Computed values

| crystal | symmetry | theory | remark | result |
|---|---|---|---|---|
| potassium tetraselenotungstate | Fd-3m | r²SCAN | - | unit cell volume (56 atoms) 4522 Å³; volume per atom 80.75 Å³ |
| SrPdCl$_{6}$ | R-3 | HSE | - | conventional cell volume (hexagonal axes) 635.7 Å³; number of formula units Z 3 |
| Pb$_{2}$Cu(PO$_{4}$)$_{2}$ | C2/m | r²SCAN | - | conventional cell volume (Z = 2) 382.7 Å³ |
| Na4Ca4AsP3 | P-43m | PET-OMAD-S (machine-learned potential) | - | unit cell volume (12 atoms) 307.9 Å³; volume per atom 25.66 Å³ |
| Fe$_{64}$NiSi$_{63}$ | Pm-3m | GGA-PBEsol | - | unit-cell volume 1303 Å³; number of atoms in the cell 128; volume per atom 10.18 Å³ |
| LaCa6 | R-3 | HSEsol | - | unit cell volume (hexagonal axes) 878.0 Å³; number of formula units Z 3 |
| strontium metatantalate | P4/mmm | r²SCAN | - | cell volume V 123.2 Å³; number of atoms in the cell 9; volume per atom 13.69 Å³ |
| potassium orthotungstate | Fd-3m | GGA-PBEsol | - | cell volume V 979.8 Å³; number of atoms in the cell 56 |
| ordered W$_{0.75}$Mo$_{0.25}$Se$_{2}$ | Pm | PBE+D3(BJ) | - | conventional cell volume (12 atoms) 244.1 Å³; volume per atom 20.34 Å³ |
| HfCd | P4/nmm | r²SCAN+D3(BJ) | - | cell volume V (Z = 2) 83.70 Å³ |
| zinc-blende GaP | F-43m | GGA-PBE | - | unit cell volume 166.7 Å³; number of formula units Z 4 |
| VCoNiSi$_{3}$ | R3m | GGA-PBEsol | - | unit cell volume (hexagonal axes, 18 atoms) 232.1 Å³ |
| C$_{20}$H$_{8}$O$_{2}$ | P2$_{1}$/c | r²SCAN+D3(BJ) | - | cell volume V 568.4 Å³; number of formula units Z 2 |
| Cs2MgI3Cl | Immm | r²SCAN+D4 | - | unit-cell volume 577.6 Å³; number of formula units Z 2 |
| V2ReS4Se2 | #156 | rVV10 | - | cell volume V 170.6 Å³; number of atoms in the cell 9; volume per atom 18.96 Å³ |
| K$_{2}$FeGe$_{3}$Se$_{8}$ | P2$_{1}$ | rev-vdW-DF2 | - | cell volume V (Z = 4) 1583 Å³ |
| SrPd$_{9}$Si$_{2}$P$_{3}$ | P6$_{3}$/mmc | r²SCAN | - | unit cell volume 507.6 Å³; number of formula units Z 2 |
| La$_{2}$MgMnO$_{6}$ | R-3 | r²SCAN+U | - | unit cell volume (hexagonal axes) 350.1 Å³; number of atoms in the cell 30 |
| Mg$_{4}$Pd$_{3}$Cu | C2/m | r²SCAN | - | unit-cell volume 250.1 Å³; number of formula units Z 2 |
| Cs$_{2}$MgSnS$_{4}$ | I-42m | WC | - | unit-cell volume 460.2 Å³; number of atoms in the cell 16 |
| Pb$_{2}$Cd$_{3}$STe$_{4}$ | R3m | HSE | - | unit cell volume (hexagonal axes, Z = 3) 1134 Å³ |
| Mo2ZnC | R3m | r²SCAN | - | unit-cell volume (hexagonal axes) 157.7 Å³; number of atoms in the cell 12 |
| RbMgInF$_{4}$ | I4mm | r²SCAN | - | conventional cell volume 231.4 Å³; number of atoms in the cell 14 |
| HfNbAg | P4/nmm | GGA-PBEsol | - | unit cell volume 110.0 Å³; number of atoms in the cell 6 |
| TaRe | Cmmm | LDA | - | volume of the unit cell (4 atoms) 62.41 Å³ |
| Sr2Co3O5 | Immm | r²SCAN | doubtful: the cell isn't fully relaxed | cell volume V (Z = 2) 248.6 Å³ |
| LiHg33Ga3Se36 | P31m | r²SCAN+rVV10 | - | unit-cell volume (73 atoms) 2086 Å³ |
| Au$_{7}$Pb | Fm-3m | LDA | - | unit cell volume (32 atoms) 564.8 Å³ |
| CdO | Fm-3m | GGA-PBE | - | volume of the unit cell (8 atoms) 108.0 Å³ |
| Ti$_{2}$NbNi | Cmmm | HSE | - | unit cell volume (8 atoms) 122.9 Å³; volume per atom 15.37 Å³ |
| L21 Co$_{2}$MnSb | - | PET-OMat-S (machine-learned potential) | - | volume of the unit cell (16 atoms) 216.7 Å³; volume per atom 13.54 Å³ |
| Hf$_{2}$ZrN | R-3m | r²SCAN | - | volume of the unit cell (hexagonal axes, Z = 3) 209.9 Å³; volume per atom 17.49 Å³ |